First-principles data

- cubic KSbF6: r2SCAN unit cell volume (64 atoms) 1044 Å³
- AlTi2 (space group Cmcm): r2SCAN unit cell volume (12 atoms) 200.0 Å³
- Mn3FePt4 (space group P4/mmm): PET-OMat-S (machine-learned potential) (remark: not the ground state) unit cell volume (Z = 1) 117.5 Å³
- GeSi4C5 (space group R3m): rev-vdW-DF2 unit cell volume (hexagonal axes, 30 atoms) 325.1 Å³
- Be2AsO2 (space group P3): r2SCAN+rVV10 unit cell volume (Z = 4) 275.4 Å³
- CsLaS2O8 (space group P-3m1): MACE-MPA-0 (machine-learned potential) unit cell volume (Z = 1) 248.4 Å³
- GeSb2Se4 (space group I-4m2): r2SCAN unit cell volume 365.6 Å³, number of atoms in the cell 14
- Al2InCr (space group I4/mmm): BEEF-vdW unit cell volume 135.4 Å³, number of atoms in the cell 8, volume per atom 16.92 Å³